Computed values

## RbGeCl3 (space group #11)
r2SCAN+rVV10 results
zz component of the Rb electric-field-gradient tensor in its principal axis system: -1.29 ×10²¹ V/m²
ηQ(Rb): 0.09
abs(CQ) for Rb: 4.17 MHz
frequency of the uppermost Rb NQR line: 2.09 MHz
zz component of the Ge electric-field-gradient tensor in its principal axis system: -11.4 ×10²¹ V/m²
ηQ(Ge): 0.09

## C40 NbGe2, dilute point defect B_Ge
r²SCAN results
solution energy at the solubility limit: 2.35 eV
ΔV: -7.9 Å³ per solute atom

## In2Pb3Br8 (space group #12)
r2SCAN+rVV10 results
dNN(Pb–Br): 2.95 angstrom
dNN(In–Br): 3.18 angstrom

## MoTiN2 (space group #187)
r²SCAN results
B0: 325 GPa

## ordered Hf0.875Zr0.125O2 (space group #1)
r²SCAN results
powder SHG coefficient: 3.97 pm/V
maximum SHG coefficient d for parallel pump and harmonic polarizations: 7.15 pm/V
nonlinear optical Miller delta δM: 0.076 pm/V

## ZrMn2Na3Se6 (space group #12)
r²SCAN results
ρλ along the worst axis: 212 ×10⁻¹⁶ Ω m²
spin polarization of the current: 100 %

## K3PuO4(OH)2·2H2O (space group #14)
r²SCAN results
electron band mass: 20.00 m_e

## AcFrO2 (space group #194)
r²SCAN results
ΔE_hull: 0.0 meV atom⁻¹
calculated density: 8.50 g/cm3
SOC-corrected formation energy: -2.679 eV atom⁻¹